Calculated properties

r2SCAN predicts that LaIrZn₁₁ (space group #12) has an average Bader charge of La of 1.43 e, an average Bader charge of Ir of -1.25 e and an average Bader charge of Zn of -0.02 e.